| Crystal | Space group | Functional | Result |
|---|---|---|---|
| VMoTaO6 | P-421m | PBEsol | volume of the conventional unit cell 193.4 Å³; number of atoms in the cell 18 |
| ZrGeO<sub>4</sub> | Cmmm, no. 65 | rSCAN | volume of the conventional unit cell (12 atoms) 133.6 Å³ |
| CdZn<sub>4</sub>S<sub>5</sub> | I-4m2, no. 119 | Stillinger-Weber (force field) | volume of the conventional unit cell 414.3 Å³; number of formula units Z 2 |
| BaSrScSbO<sub>6</sub> | F-43m, no. 216 | MACE-MPA-0 (machine-learned potential) | volume of the conventional unit cell (Z = 4) 557.1 Å³; volume per atom 13.93 Å³ |
| Mg<sub>3</sub>CdHg<sub>2</sub>Se<sub>2</sub>Te<sub>4</sub> | P1, no. 1 | HSE06 | volume of the conventional unit cell 384.6 Å³; number of formula units Z 1 |
| Cd<sub>3</sub>ZnSe<sub>4</sub> | Amm2, no. 38 | WC | volume of the conventional unit cell 422.2 Å³; number of formula units Z 2 |
| Pd2AgS3 | P-3m1 | optB88-vdW | volume of the conventional unit cell 222.5 Å³; number of atoms in the cell 12; volume per atom 18.54 Å³ |
| Cs<sub>2</sub>Sb | Pnma, no. 62 | BEEF-vdW | volume of the conventional unit cell (Z = 8) 1271 Å³; volume per atom 52.94 Å³ |
| Sr<sub>2</sub>NiAgSi<sub>6</sub> | Amm2, no. 38 | HSE06 | volume of the conventional unit cell 367.2 Å³; number of atoms in the cell 20 |
| Mg<sub>2</sub>PbHgTe<sub>4</sub> | P3m1, no. 156 | r2SCAN+rVV10 | volume of the conventional unit cell 293.2 Å³; number of formula units Z 1 |
| Ru<sub>3</sub>B | Cmcm, no. 63 | r²SCAN | volume of the conventional unit cell (16 atoms) 186.2 Å³ |
| Janus PtSSe | - | LDA | volume of the conventional unit cell (3 atoms) 53.88 Å³ |
| Cd5PbSe6 | P-3m1 | PBEsol | volume of the conventional unit cell 277.0 Å³; number of atoms in the cell 12 |
| PuSb | P4/mmm, no. 123 | MACE-MPA-0 (machine-learned potential) | volume of the conventional unit cell 53.35 Å³; number of atoms in the cell 2 |
| CuPS | C222<sub>1</sub>, no. 20 | r²SCAN | volume of the conventional unit cell 412.1 Å³; number of atoms in the cell 24 |
| SnS | I4<sub>1</sub>md, no. 109 | BLYP | volume of the conventional unit cell (Z = 4) 228.7 Å³ |
| telluronevskite (Bi<sub>3</sub>TeSe<sub>2</sub>) | - | HSE06 | volume of the conventional unit cell 396.6 Å³; number of formula units Z 2 |
| CsUCuSe<sub>3</sub> | Cmcm, no. 63 | PBEsol | volume of the conventional unit cell 670.0 Å³; number of formula units Z 4 |
| TaB2 | Cmmm | SevenNet-l3i5 (machine-learned potential) | volume of the conventional unit cell (6 atoms) 55.54 Å³; volume per atom 9.256 Å³ |
| Sc<sub>2</sub>SnGeSb<sub>2</sub>Te<sub>8</sub> | C222, no. 21 | PBE | volume of the conventional unit cell 906.2 Å³; number of atoms in the cell 28; volume per atom 32.37 Å³ |
| LaLuO<sub>3</sub> | Pnma, no. 62 | r²SCAN | volume of the conventional unit cell 292.6 Å³; number of formula units Z 4 |
| Cd<sub>2</sub>Hg<sub>2</sub>Se<sub>3</sub>S | Pm, no. 6 | HSE06 | volume of the conventional unit cell 227.0 Å³; number of formula units Z 1 |
| Fe<sub>2</sub>O<sub>3</sub> | C2, no. 5 | r²SCAN | volume of the conventional unit cell (40 atoms) 429.6 Å³ |
| SnCdSe<sub>2</sub> | P4/mmm, no. 123 | MS2 | volume of the conventional unit cell 97.83 Å³; number of atoms in the cell 4; volume per atom 24.46 Å³ |